Calculated properties

PBEsol predicts that platinum ditelluride in Fd$\bar{3}$m, cubic (remark: without LO-TO splitting) has a highest zone-center phonon of 179 cm-1.
r2SCAN gives yttrium silicide (Y$_{8}$Si$_{11}$) in Imm2, orthorhombic a unscreened plasma energy of free electrons of 2.59 eV, a least unscreened plasma energy over polarisations of 1.83 eV, a lowest plasmon of 15.61 eV, a sunlight absorbed by an opaque piece of 46 %, a daylight through a 10 nm film of 23 % and a width of hyperbolic range of 0.00 eV.
HSE06 predicts that ordered Hg$_{0.25}$Cd$_{0.75}$S in P$\bar{4}$3m, cubic has a theoretical least direct gap of 1.66 eV, a theoretical band gap with spin-orbit coupling of 1.65 eV and a theoretical least direct gap with spin-orbit coupling of 1.65 eV.
PBEsol predicts that the (010) surface of Sn6S2SeTe3 in C2/m (12.9 Å film) has a surface ionization energy of 4.41 eV.
r2SCAN + spin-orbit coupling predicts that strontium zinc nitride (SrZn$_{2}$N$_{2}$) in P$\bar{3}$m1, trigonal (remark: The undoped crystal's own electrons and holes change the coefficient by 10 μV/K or more up to 10¹⁸ per cm³ at 900 K, and the second set's often at heavier doping and lower temperature too. Those values hang on the gap, and on giving electrons and holes the same relaxation time. r2SCAN usually makes a gap too narrow. HSE06 gives these bands a gap of 1.65 eV) has a undoped Seebeck coefficient (600 K) of -545 μV/K and a undoped Seebeck coefficient (900 K) of -353 μV/K.
r2SCAN gives scandium palladium germanide (Sc$_{6}$Pd$_{5}$Ge) in P2/m, monoclinic a resistivity times mean free path along worst axis of 16.3 ×10⁻¹⁶ Ω m².
r2SCAN gives strontium gallium tantalate in I4/m, tetragonal an electron mass (in the ab plane) of 2.0 m_e and an electron mass (along c) of 1.1 m_e.
r2SCAN predicts that CdPt3O6 in Cmmm has an electronic permittivity of 11.3, an ionic permittivity of 3.64, a refractive index of 3.36, a birefringence of 0.735, a reflectance below the gap of 0.293 and an electronic polarisability of 21.7 Å³ per formula unit.